First-principles data

According to DFT-PBEsol, PdNi2InSb (space group P3m1) (external pressure of 2.5 GPa) has a V/N of 15.8 Å³ per atom.

At the DFT-r2SCAN level, MgNi4P2 (space group P42/mnm) shows a magnesium electric field gradient (V_zz) of -1.22 ×10²¹ V/m², a quadrupole asymmetry parameter for magnesium of 0.88, an absolute value of the nuclear quadrupole coupling constant of magnesium of 5.87 MHz, a highest zero-field quadrupole resonance frequency of the Mg nuclei of 1.59 MHz, a nickel electric field gradient (V_zz) of -2.23 ×10²¹ V/m² and a quadrupole asymmetry parameter for nickel of 0.09.

According to HSE06 + spin-orbit coupling, Sb2AsSe2 (space group C2/m) has a Seebeck coefficient S of the undoped material at 300 K along the principal axis of lowest conductivity of 214 μV/K, a Seebeck coefficient S of the undoped material at 600 K along the principal axis of lowest conductivity of 199 μV/K and a Seebeck coefficient S of the undoped material at 900 K along the principal axis of lowest conductivity of 212 μV/K.

According to DFT-PBEsol, ZrPd2Mg (space group Fm-3m) has a min. optical phonon freq. at Γ (imag. as negative) of 91.44 cm-1.

According to r2SCAN with HSE06 band edges, Ho substituting for Ca in tricalcium aluminate (space group I4/mmm) (2a position (0, 0, 0), optimal growth conditions for forming this defect) has an energy of defect formation with the Fermi level at the gap centre of -0.99 eV.

According to r2SCAN+rVV10, melt-quenched amorphous (ZnO)0.595(SiO2)0.324(Ga2O3)0.081 (remark: a learned potential made the glass) has a harmonic phonon specific heat at 100 K of 0.245 J/g·K, a harmonic phonon specific heat at 150 K of 0.351 J/g·K, a harmonic phonon specific heat at 200 K of 0.435 J/g·K, a harmonic phonon specific heat at 250 K of 0.499 J/g·K, a harmonic phonon specific heat at 300 K of 0.550 J/g·K and a harmonic phonon specific heat at 400 K of 0.620 J/g·K.

According to r2SCAN shifted to the HSE06 gap, CaSi(PO4)2 (space group P-3) has a real part of the refractive index at 589 nm with the electric field perpendicular to c of 1.67 and a real part of the refractive index for E ∥ c at 589 nm of 1.68.

At the PET-OMat-S (machine-learned potential) level, CoCu2Ni2 (space group I4mm) shows a bulk modulus B of 177 GPa.

According to r2SCAN+U, Sr2FeF7 (space group P21/c) has a formation energy from the elements of -3.61 eV/atom.

At the r2SCAN+rVV10 level, Se2S (space group P21) shows an elastic constant C46 of -0.3 GPa.

At the r2SCAN+rVV10 level, Cu2MgSiS4(010) with a platinum diselenide (0001) overlayer shows a shortest film–substrate distance of 2.48 Å and a dipole-induced potential shift at the interface of -0.202 eV.

According to r2SCAN+U, K2CoSnO4 (space group I-4) has a DOS effective mass m_d* of the conduction band of 0.25 m_e, a conduction band effective density of states N_c at 300 K of 3.1e+18 cm^-3, a CB1–CB2 separation within the CBM spin channel of 4.17 eV, an energy distance to the bottom of the conduction band of opposite spin of 0.16 eV, a hole effective mass of 5.1 m_e and a hole density-of-states effective mass of 6.8 m_e.

According to DFT-HSE06, yttrium titanium tantalate (space group P21/c) has a computed electronic band gap of 5.19 eV.

According to DFT-r2SCAN, gallium phosphide (space group P42/mnm) (300 K) has a frequency ω at which the normalized cumulative κ_L of 100 nm grains reaches 50% of 92 cm-1 and a frequency ω at which the normalized cumulative κ_L of 100 nm grains reaches 90% of 161 cm-1.

At the DFT-r2SCAN level, CaB3O4(OH)3·H2O (space group P21) shows an E_above_hull of 1 meV atom⁻¹, a cohesive energy E_c of 5.31 eV/atom and a crystal density of 2.46 g/cm³. Experiment gives CaB3O4(OH)3(H2O) (colemanite, P21/c) a density of 2.44 g/cm³.

At the PBEsol+SOC level, RhCo3 (space group P4/mmm) shows an electronic density of states near the Fermi level (within about 0.2 eV) of 1.352 states/eV per atom, a maximum site-projected spin moment of 1.681 Bohr magnetons and a maximum absolute site-resolved orbital moment m_orb of 0.074 Bohr magnetons.

At the DFT-HSE06 level, Ti substituting for Hf next to interstitial O in ferroelectric orthorhombic hafnia (remark: Ti_Hf–O_i(-6) may not be converged) shows a transition level (-6/-4) above E_v of 5.88 eV and a transition level (-6/-4) below E_c of 0.20 eV.

At the r2SCAN+rVV10 level, titanium nitride (001) on polar orthorhombic hafnia-structured hafnium oxide (110) (remark: this method failed a lab check: a work of adhesion's change between two substrates) shows an ideal work of separation (W_sep) of 1.56 J/m2, a work of adhesion W_ad (at most 2γ_metal) of 1.56 J/m2 and a Young's contact angle of 97.2 degrees.

According to DFT-r2SCAN, Li9Al4Sn5 (space group P-3m1) has a CIELAB lightness L* of 81, a colour parameter a* of -3, a CIELAB yellow-blue coordinate b* of -6 and a chroma C* of 7.

According to DFT-r2SCAN, AgMg2WO6 (space group P1) has a mean net atomic charge of Ag from Bader analysis of 1.00 e, a mean net atomic charge of Mg from Bader analysis of 1.77 e, a mean net atomic charge of W from Bader analysis of 3.11 e and a mean net atomic charge of O from Bader analysis of -1.27 e.

According to DFT-PBEsol, Cs2SrGe2Se2S2 (space group C2/m) has a min. optical phonon freq. at Γ (imag. as negative) of 33.64 cm-1.

According to r2SCAN+rVV10, C19H15NO4 (space group P-1) has an E_above_hull of 194 meV atom⁻¹, a cohesive energy E_c of 5.28 eV/atom and a crystal density of 1.53 g/cm³.

At the r2SCAN with HSE06 band edges level, As on Sn's site in chalcopyrite BeSnAs2 (space group I-42d) (in the growth that favours it most) shows a formation energy (charge +1, Fermi level at VBM) of 0.39 eV and a formation energy (charge 0, Fermi level at VBM) of 0.93 eV.

According to DFT-r2SCAN, Mo substituting for Mg in antifluorite magnesium germanide (site fraction 1/32) has an energy of substitution of 2.72 eV.

According to DFT-r2SCAN, the amorphous zirconia/CuPt interface (remark: a learned potential made the glass; this method failed a lab check: effective work function on HfO₂) has an effective workfunction Φ_eff of 4.735 eV.

At the DFT-PBEsol level, fluorite-type mercuric fluoride shows a lattice parameter a of 5.539 Å. Experiment gives it a = 5.537 Å (fluorite, 298 K).

At the r2SCAN+rVV10 level, BaAg2SiSe2S2 (space group C2) shows a hydrostatic pressure coefficient of the energy gap of -32.7 meV/GPa, a computed band-gap deformation potential dE_g/d ln V of 1.42 eV, a computed direct band gap deformation potential ∂E_g,dir/∂ln V of 1.46 eV and a bulk modulus (K) of 43.5 GPa.

At the r2SCAN+U level, the (011) surface of Sc3WO7 (space group C2221) (ending in 0.5 O (out of 3 O) over 3 O and 2 O, from the bulk band edges) shows a surface ionization potential (IP) of 5.63 eV.

At the DFT-r2SCAN level, the (10-14) surface of YBO3 (space group R-3c) shows a surface ionization potential (IP) of 6.18 eV.

At the r2SCAN+U level, CaLa2Cr2Ti2O12 (space group C2) shows an absolute value of the nuclear quadrupole coupling constant of chromium of 26.5 MHz, a highest zero-field quadrupole resonance frequency of the Cr nuclei of 13.3 MHz, a titanium electric field gradient (V_zz) of -0.74 ×10²¹ V/m², a quadrupole asymmetry parameter for titanium of 0.65, an absolute value of the nuclear quadrupole coupling constant of titanium of 4.41 MHz and a highest zero-field quadrupole resonance frequency of the Ti nuclei of 0.902 MHz.

At the DFT-r2SCAN level, Cu2MnI4(2 1 1) surface (space group I-42m) shows a γ_surf of 0.16 J/m2.

At the DFT-r2SCAN level, La3NiSi3(0 0 1) surface (space group Imm2) (outermost layer La, subsurface Si and Ni and, on the other side, outermost layer La, subsurface Si and Si) shows a γ_avg of 0.60 J/m2 and a mean tensile surface stress averaged over in-plane directions of 1.3 N/m.